| Formula | Symmetry | Functional | Remark | Highest-frequency Γ mode without LO–TO splitting [cm^-1] |
|---|---|---|---|---|
| C11H15CuCl2N2O2 | P1, no. 1 | PET-MAD-S 1.6+D3(BJ) (machine-learned potential) | without LO-TO splitting | 3531 |